DFT results

At the r²SCAN level, MoWCo3Pt4 (space group Cm) (remark: doubtful) shows a unit cell volume (18 atoms) of 249.5 Å³ and a volume per atom of 13.86 Å³.
At the LDA level, Si4Ge3C (space group P-43m) shows a conventional cell volume of 142.4 Å³ and a number of atoms in the cell of 8.
According to r2SCAN+rVV10, RuFe2Te3Se3 (space group P2_12_12_1) has a cell volume V (Z = 4) of 672.1 Å³ and a volume per atom of 18.67 Å³.
According to HSE06+D3(BJ), HgLiCl3 (space group C2/m) has a unit-cell volume (Z = 4) of 478.9 Å³ and a volume per atom of 23.95 Å³.
According to rVV10, Sn3Ge3Cl16 (space group P1) has a cell volume V of 572.8 Å³ and a number of formula units Z of 1.
According to PBEsol, Ni2KP4 (space group I4/mmm) has a cell volume V (14 atoms) of 234.8 Å³.
At the PBE level, KCs3Cl4 (space group Pm-3m) shows a unit cell volume of 335.7 Å³ and a number of atoms in the cell of 8.
According to r²SCAN, ZnCd5Se4Te2 (space group Cm) has a conventional cell volume of 715.5 Å³ and a number of atoms in the cell of 24.
At the PET-MAD-S 1.6 (machine-learned potential) level, Zn4CoY (space group F-43m) shows a unit cell volume of 367.0 Å³ and a number of formula units Z of 4.
According to r²SCAN, Be2ZrC2 (space group P-3m1) has a unit cell volume of 47.10 Å³ and a number of atoms in the cell of 5.
At the PET-MAD-S 1.6 (machine-learned potential) level, SnZnCu4 (space group C2/m) (remark: doubtful: it relaxed to a cell whose proportions differ from the given one's by over 8%) shows a cell volume V of 164.1 Å³ and a number of formula units Z of 2.
According to r²SCAN, Ni4MgAs2 (space group P4_2/mnm) has a volume of the conventional unit cell of 186.1 Å³ and a number of formula units Z of 2.
According to PBEsol, CrRu2O6 (space group P42/mnm) has a unit cell volume of 179.1 Å³ and a number of formula units Z of 2.
At the PBEsol level, WTeMo2O12 (space group P4) shows a volume of the unit cell (16 atoms) of 211.4 Å³.
According to r²SCAN, TiFe2Al5 (space group I4/mmm) has a unit-cell volume of 225.8 Å³ and a number of atoms in the cell of 16.
According to r²SCAN, Zr2Si (space group I4/mmm) has a volume of the conventional unit cell (12 atoms) of 234.0 Å³.
At the r2SCAN+rVV10 level, TiK2I2Br4 (space group C2/m) shows a unit-cell volume (Z = 2) of 598.1 Å³ and a volume per atom of 33.23 Å³.
According to r²SCAN, Pr2O2Se (space group P-3m1) has a volume of the unit cell of 100.8 Å³ and a number of formula units Z of 1.
At the SevenNet-l3i5 (machine-learned potential) level, BiZrBaNaO6 (space group F-43m) shows a volume of the conventional unit cell (40 atoms) of 602.5 Å³ and a volume per atom of 15.06 Å³.
At the r²SCAN level, Al3Ca2O6 (space group I-43m) shows a cell volume V of 725.6 Å³ and a number of formula units Z of 4.
At the PET-OMat-S (machine-learned potential) level, PbC3 (space group P-4m2) shows a cell volume of 48.38 Å³ and a number of formula units Z of 1.
According to LDA, Mo3WSe8 (space group P-6m2) has a cell volume V of 232.4 Å³ and a number of formula units Z of 1.
According to r2SCAN+rVV10, TaNBr (space group P2_1/m) has a unit cell volume (12 atoms) of 227.6 Å³.
According to r²SCAN, AlCoIrTi (space group F-43m) has a conventional cell volume (Z = 4) of 215.1 Å³.
At the LDA level, SnPb (space group R-3m) shows a unit cell volume (hexagonal axes) of 168.3 Å³ and a number of atoms in the cell of 6.
According to PET-OMAD-S (machine-learned potential), ZnTaZr (space group Imma) has a unit-cell volume (12 atoms) of 216.2 Å³ and a volume per atom of 18.02 Å³.
At the PBEsol level, InNaCs2Br4 (space group P2/m) shows a volume of the unit cell (8 atoms) of 302.7 Å³ and a volume per atom of 37.84 Å³.
At the SevenNet-0 (machine-learned potential) level, Pb5S4Te (space group I-4m2) shows a volume of the unit cell of 762.3 Å³ and a number of formula units Z of 2.
At the PET-OMat-S (machine-learned potential) level, PrGeSi (space group Imma) shows a unit cell volume of 269.3 Å³ and a number of atoms in the cell of 12.
At the PET-MAD-S 1.6 (machine-learned potential) level, SnMgAg2Cl6 (space group R3) shows a unit cell volume (hexagonal axes) of 741.0 Å³, a number of atoms in the cell of 30 and a volume per atom of 24.70 Å³.
According to PBEsol, HfZr3Se8 (space group P-4m2) has a volume of the conventional unit cell of 278.2 Å³ and a number of atoms in the cell of 12.
According to r²SCAN, CaRh2Si (space group P63/mmc) has a unit cell volume of 400.1 Å³, a number of formula units Z of 6 and a volume per atom of 16.67 Å³.